First-principles data

compound; symmetry; case; theory; remark; result
YCu4Si2; #65; -; r²SCAN; -; "C44 89.1 GPa; C55 48.1 GPa; C66 92.4 GPa"
LaIrGa3; #107; -; GGA-PBEsol; -; "D(E) averaged from about 0.2 eV below to about 0.2 eV above EF 0.578 states/eV per atom; modulus of rigidity (Hill average) 32.41 GPa; E_VRH 87.71 GPa; elastic modulus C11 138.0 GPa; elastic modulus C12 61.29 GPa; elastic modulus C13 87.91 GPa"
Lu2O2S; #164; at 300 K; r²SCAN; -; "frequency at 50% cumulative lattice thermal conductivity 69 1/cm; frequency at 90% cumulative lattice thermal conductivity 148 1/cm"
Ba2IrO4; #142; -; r²SCAN; -; degree of spin polarization of the current -93 %
normal spinel Mg2TiO4; -; at 600 K; r²SCAN; -; "median heat-carrier MFP 26 nm; thermal-conductivity-weighted median phonon group velocity 4.9 km/s; median τph (heat carriers) 5.4 ps"
KMgVBr6; C2/c; -; r2SCAN+U+rVV10; -; "density of states effective mass for electrons 5.4 m_0; NC (300 K) 3.1e+20 cm⁻³; energy distance to the next-lowest conduction band with the same spin orientation 0.00 eV; energy of the opposite-spin conduction band minimum above the CBM 1.25 eV; hole mass 10 m_0; valence-band density-of-states effective mass 8.0 m_0"
Mg5IrPt4; #123; -; r²SCAN; -; DOS(EF) 0.30 per eV per atom
NaPb; I41/acd; -; r2SCAN shifted to the HSE06 gap; -; "n(0) 5.76; high-frequency relative permittivity 33.1; refractive index at 589 nm 2.34; birefringence in the long-wavelength limit 0.541; birefringence Δn at 589 nm 0.334; direct absorption onset at α = 1 μm⁻¹ 0.58 eV"
SrMg2In4Al; #166; -; r²SCAN; -; "unscreened Drude ħω_p 5.64 eV; smallest principal Drude plasma energy ħω_p 2.98 eV; lowest plasmon excitation energy 11.18 eV; negative of the ratio of the real to the imaginary part of the permittivity at 633 nm 0.77; solar absorptance of an opaque sample 22 %; luminous transmittance of a 10 nm thick film 16 %"
ordered W0.5Mo0.5Cr; #123; -; r²SCAN; metallic, and in good metals electrons carry most of the heat; "Pugh's ductility index (B/G) 1.98; compressional wave velocity 6.13 km/s; shear wave velocity 3.36 km/s; mean sound speed 3.75 km/s; Debye temperature θD 467 K; glass limit of κ_lat 1.3 W/(m·K)"
Fe3GaAl2; #47; -; r²SCAN; -; "C11 281 GPa; C12 95.1 GPa; C13 54.9 GPa; C22 188 GPa; C23 95.7 GPa; C33 281 GPa"
TaPt2Se3; #11; -; r2SCAN+rVV10; -; "interband part of Im ε(ω) at a photon energy of 0.5 eV 11; interband part of Im ε(ω) at a photon energy of 0.75 eV 12; interband part of Im ε(ω) at a photon energy of 1 eV 16; interband part of Im ε(ω) at a photon energy of 1.25 eV 14; interband part of Im ε(ω) at a photon energy of 1.5 eV 9.7; interband part of Im ε(ω) at a photon energy of 2 eV 10"
CuPdIrS4; #74; -; r²SCAN; -; formation energy per atom -0.44 eV/atom
ErSeI; Pmmn; -; HSE06; -; "high-frequency relative permittivity 4.87; RI 2.21; optical birefringence 0.229; sub-bandgap reflectance 0.142; electronic dipole polarizability 13.8 Å³ per formula unit"
CaCo2Si2; #139; -2.4% biaxial strain in the (001) plane; r²SCAN; -; lowest zone-center optical phonon frequency (negative if imaginary) 223.4 1/cm
Zr3NbN2; #38; -; PET-MAD-S 1.6 (machine-learned potential); -; formation energy per atom -1.32 eV/atom
FeInGaF6; #5; -; r2SCAN+U; -; "C11 75.5 GPa; C12 53.6 GPa; C13 24.8 GPa; C22 70.6 GPa; C23 26.2 GPa; C33 37.9 GPa"
Sr2CdGeN; #11; -; HSE12s; -; computed energy gap 0.00 eV
Ti5Rh6Zn; #71; -; r²SCAN; -; "intensity reflection coefficient at 450 nm 52 %; intensity reflection coefficient at 550 nm 48 %; intensity reflection coefficient at 633 nm 46 %; intensity reflection coefficient at 650 nm 46 %"
LaYCu2O2S2; #99; conduction-band electrons; HSE06 + spin-orbit coupling; -; maximum PF/τ at 900 K 27 ×10¹⁰ W/(m K² s)
MgHf4N5; I4/m; -; r²SCAN; -; "principal EFG component Vzz at the Mg site -0.22 ×10²¹ V/m²; EFG asymmetry (Mg) 0.00; magnitude of CQ(Mg) 1.08 MHz; highest nuclear quadrupole resonance frequency of magnesium 0.324 MHz; principal EFG component Vzz at the Hf site 2.96 ×10²¹ V/m²; EFG asymmetry (Hf) 0.52"
RbKSiSe3; C2/m; -; r2SCAN+rVV10 shifted to the HSE06 gap; -; "RI at 589 nm (along b) 2.02; refractive index (589 nm, nearly ⊥ bc plane) 2.15; n(589 nm) at 4° from c 2.16"
BaAgNbS4; #11; conduction-band electrons; HSE06 + spin-orbit coupling; -; "maximum PF/τ at 300 K 19 ×10¹⁰ W/(m K² s); maximum PF/τ at 600 K 27 ×10¹⁰ W/(m K² s); maximum PF/τ at 900 K 29 ×10¹⁰ W/(m K² s)"
Sr2ZrSnO6; #225; (210) slab, top layer a half layer of Sr2O2, then ZrSnO4, from the bulk band edges; r²SCAN; -; surface electron affinity -0.05 eV